| crystal | space group | case | theory | result |
|---|---|---|---|---|
| infinite-layer CaCuO₂ | - | - | r2SCAN | centroid of the phonon DOS 293 1/cm; Debye temperature from the first moment of the phonon density of states 563 K; widest gap in the phonon density of states 0 1/cm; energy of zero-point lattice vibrations 54.6 meV/atom; specific heat cv at 298 K 0.612 J/g·K |
| Ca₅Zn₄Ge | P4/mmm | - | r2SCAN | elastic constant C11 55.5 GPa; elastic constant C12 31.8 GPa; elastic constant C13 29.4 GPa; elastic constant C33 58.4 GPa; elastic constant C44 35.6 GPa; elastic constant C66 34.4 GPa |
| TaOI₂ | C2/m | - | HSE06+D3 | mean nearest-neighbour (NN) distance of tantalum for a coordination number of 2 1.932 Å |
| Sc₁₂MoC₇ | R-3 | - | r2SCAN | number of electrons in occupied 3d states per Sc atom 1.8; Sc 3d-band center vs. EF (occupied states) -1.79 eV; number of electrons in occupied 4d states per Mo atom 4.8; number of electrons in occupied 2p states per C atom 3.4; C 2p-band center vs. EF (occupied states) -2.49 eV |
| BeHg₃S₄ | I-42m | -1% equibiaxial strain in (001) | PBEsol | minimum optical phonon frequency ω_min at the Γ point (imaginary modes negative) 29.10 1/cm |
| MgPd₂ZnAl₂ | P-3m1 | - | r2SCAN | Vzz(Al) -0.07 ×10²¹ V/m²; EFG asymmetry parameter η at the Al site 0.00; Al quadrupolar coupling constant CQ (absolute value) 0.233 MHz; Al NQR frequency ν_NQR (highest line) 0.070 MHz |
| Ti3Nb13 | Amm2 | - | r²SCAN+DMFT at 600 K with a fixed double counting, paramagnetic | energy gap from paramagnetic DMFT 0.0 eV; DMFT mass enhancement 1.11; linear specific-heat coefficient γ (DMFT, per f.u.) 58.6 mJ/(mol K²); maximum instantaneous local moment along a single axis (DMFT) 1.73 μB; largest screened local moment along one axis from paramagnetic DMFT 0.20 μB |
| Fe₂PtCl₈ | C2/m | - | r²SCAN+U+rVV10 shifted to the HSE06 gap | RI (long-wavelength limit) 1.94; ε∞ 3.77; refractive index n (λ = 589 nm) 2.04; long-wavelength birefringence 0.237; optical birefringence at 589 nm 0.316; Abbe number 10 |